Computed values

According to r2SCAN, Mn3Ir [P4/mmm] has a saturation magnetization of 0.78 T and a Fermi-level spin polarization of -37 %.